As2OS2 (space group No. 1), sheet, 1-layer-thick film | rVV10 | cleavage energy Ecl: 0.39 J/m²
NaSi (space group C2/c) | r2SCAN shifted to the HSE06 gap | long-wavelength index of refraction: 3.02 | high-frequency relative permittivity: 9.11 | refractive index at a wavelength of 589 nm: 3.92 | Δn (long-wavelength limit): 0.087 | Δn at 589 nm: 0.335 | photon energy at which the direct absorption coefficient reaches 1 μm⁻¹: 1.83 eV